DFT results

[DFT-r2SCAN] LiScGe [P6̄2m]: average volume per atom = 17 A^3/atom
[LAK] B20 RuSi(001) slab, 4.7 Å film (remark: doubtful: it includes the strain energy of another functional's geometry): surface energy σ = 1.8 J m-2
[DFT-PBEsol] AuSb₇Te₂ [R3̄m]: mass density = 7.79 g cm⁻³, total DOS at the Fermi energy = 0.53 per eV per atom
[r²SCAN+rVV10] Zn(OH)2·3H2O [P1]: mass density = 2.53 g cm⁻³, energy above the lowest-energy combination of other phases = 25 meV atom⁻¹, cohesive energy of the solid = 3.60 eV atom⁻¹
[PET-MAD-S 1.6 (machine-learned potential)] LiPbF3 [Pm-3m]: lowest zone-centre optic mode frequency (negative when imaginary) = -77.86 1/cm
[DFT-PBEsol] CaMg₃Pd₂ [P6/mmm]: E_f = -0.5 eV atom⁻¹
[GLLB-SC] InAlN2 [R-3m]: calculated electronic band gap = 3.2 eV [experiment: Al0.5In0.5N (alloy, wurtzite, P63mc): optical gap = 2.56 eV (film, sputtered on sapphire, degenerate n-type 10^20-10^21 cm-3, Burstein-Moss shifted)]
[r²SCAN+U] LiFeO₂ [P6₃mc]: mass density = 4.27 g cm⁻³, energy above the lowest-energy combination of other phases = 48 meV atom⁻¹ [experiment: LiFeO2 (cubic, Fm-3m): density = 4.368 g/cm³ (single crystal)]